| Compound | Symmetry | Case | Method | Remark | Formation energy (E_F = E_g/2) [eV] |
|---|---|---|---|---|---|
| Cd1 N3 O6 Tl1 | R3 | Cd-on-Tl antisite defect, μ_i fixed by the host's decomposition phases | r2SCAN with HSE06 band edges | - | 1.65 |
| SrMg2As2 | P-3m1 | Mg on Sr's site, in the growth that favours it most | r2SCAN+rVV10 with HSE06 band edges | - | 0.58 |
| K2NiF4-type calcium orthosilicate | - | O interstitial, at the chemical potential limit most favorable to the defect | r2SCAN with HSE06 band edges | - | 2.90 |
| Ag2 Ge1 S2 Te1 | Imm2 | S-on-Ge antisite defect, at the chemical potential limit most favorable to the defect | r2SCAN+rVV10 with HSE06 band edges | - | 2.05 |
| half-Heusler hafnium nickel stannide | F-43m | Ga-for-Sn substitution, at the chemical potential limit most favorable to the defect | r2SCAN with HSE06 band edges | - | 0.43 |
| Ga3AlP4 | I-42m | Mg on Ga's site, site 4d at 0 0.5 0.25, in the growth that favours it most | r2SCAN with HSE06 band edges | - | 0.47 |
| AgInS2 | R-3m | interstitial H, in the growth that favours it most | r2SCAN with HSE06 band edges | - | 1.07 |
| Bi1 Ru1 Se1 | P21/c | F-for-Se substitution, at the chemical potential limit most favorable to the defect | r2SCAN with HSE06 band edges | - | 2.62 |
| Ba1 O3 Sr2 | Immm | O vacancy, defect at 2d (0.5, 0, 0.5), synthesis conditions under which it forms most readily | r2SCAN with HSE06 band edges | further charges may be stable | -0.55 |
| xenotime erbium(III) phosphate | - | Er interstitial, at the chemical potential limit most favorable to the defect | r2SCAN with HSE06 band edges | - | 6.82 |
| Ca4 Mg1 N6 Si2 | Fddd | vanadium-for-Mg substitution, at the chemical potential limit most favorable to the defect | r2SCAN with HSE06 band edges | - | 1.37 |
| calcium selenogallate | Fddd | N-for-Se substitution, Wyckoff site 32h, x = 0.0, y = 0.09, z = 0.25, growth conditions giving the lowest defect formation energy | r2SCAN with HSE06 band edges | further charges may be stable | 2.16 |
| tetragonal plumbous oxide | - | Bi-for-Pb substitution, at the chemical potential limit most favorable to the defect | r2SCAN+rVV10 with HSE06 band edges | further charges may be stable | -0.15 |
| CaBi6V4O20 | P-1 | Ca vacancy, in the growth that favours it most | r2SCAN with HSE06 band edges | - | 0.79 |
| BaY2Si2O7F2 | P-1 | Al on Si's site, site 2i at 0.27 0.93 0.22, in the growth that favours it most | r2SCAN with HSE06 band edges | further charges may be stable | -0.24 |
| spinel Y2MgS4 | Fd-3m | Li on Mg's site, in the growth that favours it most | r2SCAN with HSE06 band edges | further charges may be stable | 0.36 |